compound	theory	remark	result
Fm-3m BaTe(100) on P213 RuGe(100)	r2SCAN+rVV10	-	work of separation (WoS) 1.41 J/m^2; d$_{min}$ (film–substrate) 2.71 Å; dipole potential step across the interface -0.893 eV
antifluorite K$_{2}$Te (111)/tetragonal CuGaSe$_{2}$ (103) stack, lattice match 2	r2SCAN+rVV10	-	work of separation (WoS) 0.462 J/m^2; d$_{min}$ (film–substrate) 2.48 Å; dipole potential step across the interface -1.71 eV
hexagonal LiPd (10$\bar{1}$0)/orthorhombic ZrTe$_{5}$ (010) stack	r2SCAN+rVV10	-	work of separation (WoS) 1.29 J/m^2; d$_{min}$ (film–substrate) 2.57 Å; work function difference (film minus the substrate) 0.09 eV
cubic FeNi$_{3}$ (111)/trigonal Sb$_{2}$Te (0001) stack	r2SCAN+rVV10	-	work of separation (WoS) 1.73 J/m^2; d$_{min}$ (film–substrate) 2.56 Å; work function difference (film minus the substrate) 0.81 eV
F-43m ScPdSb(110) on P42/mnm MgF2(110)	r2SCAN+rVV10	-	work of separation (WoS) 1.27 J/m^2; d$_{min}$ (film–substrate) 2.05 Å; dipole potential step across the interface -0.08 eV
tetragonal CuAlSe$_{2}$ (101)/hexagonal CdSe (11$\bar{2}$0) stack	r2SCAN+rVV10	-	work of separation (WoS) 0.489 J/m^2; d$_{min}$ (film–substrate) 2.46 Å; dipole potential step across the interface 0.401 eV
R-3m PdCoO2(0001) on P-31m CaSb2O6(11-20)	r2SCAN+rVV10	this method failed a lab check: work of separation	work of separation (WoS) 2.86 J/m^2
face-centered cubic Rh (111)/tetragonal MgF$_{2}$ (101) stack	r2SCAN+rVV10	this method failed a lab check: work of separation	work of separation (WoS) 0.75 J/m^2
rhombohedral CdCl$_{2}$ (0001)/hexagonal ZnO (0001)A stack	r2SCAN+rVV10	-	work of separation (WoS) 0.75 J/m^2; d$_{min}$ (film–substrate) 2.08 Å; dipole potential step across the interface -0.43 eV
CaF2-type NiSi$_{2}$ (111)/bct In (101) stack	r2SCAN+rVV10	-	work of separation (WoS) 1.42 J/m^2; d$_{min}$ (film–substrate) 2.70 Å; work function difference (film minus the substrate) 0.714 eV
cubic GaP (110)/orthorhombic FeP$_{2}$ (101) stack	r2SCAN+rVV10	-	work of separation (WoS) 1.60 J/m^2; d$_{min}$ (film–substrate) 2.18 Å; dipole potential step across the interface -0.150 eV
monoclinic MoO$_{2}$ (010)/cubic SrTl (111) stack	r2SCAN+rVV10	-	work of separation (WoS) 2.08 J/m^2; d$_{min}$ (film–substrate) 2.26 Å; work function difference (film minus the substrate) 3.51 eV
hexagonal ScB$_{2}$ (10$\bar{1}$1)/rhombohedral Ni$_{3}$S$_{2}$ (10$\bar{1}$1) stack	r2SCAN+rVV10	-	work of separation (WoS) 2.43 J/m^2; d$_{min}$ (film–substrate) 1.93 Å; work function difference (film minus the substrate) -0.92 eV
cubic LaH$_{2}$ (111)/hexagonal MoTe$_{2}$ (0001) stack	r2SCAN+rVV10	this method failed a lab check: work of separation	work of separation (WoS) 0.921 J/m^2
3R-CuCrO$_{2}$ (1$\bar{1}$02)/orthorhombic SrHfO$_{3}$ (010) stack	r2SCAN+rVV10	-	work of separation (WoS) 1.88 J/m^2; d$_{min}$ (film–substrate) 2.05 Å; dipole potential step across the interface 1.45 eV
Pbca HfO2(001) on R-3c AlF3(01-12)	r2SCAN+rVV10	-	work of separation (WoS) 1.88 J/m^2; d$_{min}$ (film–substrate) 1.82 Å; dipole potential step across the interface -1.37 eV
Fm-3m ThN(100) on Pnma P2O5(100)	r2SCAN+rVV10	this method failed a lab check: work of separation	work of separation (WoS) 1.59 J/m^2
monoclinic TaAs$_{2}$ (100)/γ-Sr$_{2}$GeSe$_{4}$ (010) stack	r2SCAN+rVV10	this method failed a lab check: work of separation	work of separation (WoS) 0.680 J/m^2
Pnma GeSe(001) on F-43m GaP(110)	r2SCAN+rVV10	-	work of separation (WoS) 0.621 J/m^2; d$_{min}$ (film–substrate) 2.42 Å; dipole potential step across the interface -0.615 eV
P-3m1 Ge2Sb2Te5(0001) on P63/mmc WSe2(0001)	r2SCAN+rVV10	-	work of separation (WoS) 0.271 J/m^2; d$_{min}$ (film–substrate) 3.61 Å; dipole potential step across the interface 0.0172 eV
I4/mmm Tb2O2Te(103) on F-43m SiGe(110)	r2SCAN+rVV10	-	work of separation (WoS) 1.17 J/m^2; d$_{min}$ (film–substrate) 1.77 Å; dipole potential step across the interface -1.61 eV
rhombohedral KErS$_{2}$ (0001)/trigonal MgI$_{2}$ (0001) stack	r2SCAN+rVV10	-	work of separation (WoS) 0.175 J/m^2; d$_{min}$ (film–substrate) 3.66 Å; dipole potential step across the interface -0.344 eV
tetragonal Ba$_{2}$ZnN$_{2}$ (110)/TiO$_{2}$ (110) (P4$_{2}$/mnm) stack	r2SCAN+rVV10	-	work of separation (WoS) 0.841 J/m^2; d$_{min}$ (film–substrate) 2.85 Å; dipole potential step across the interface -2.21 eV
P42/mnm GeO2(110) on R-3m SrCN2(01-12), fit 2	r2SCAN+rVV10	-	work of separation (WoS) 1.15 J/m^2; d$_{min}$ (film–substrate) 1.88 Å; dipole potential step across the interface 3.09 eV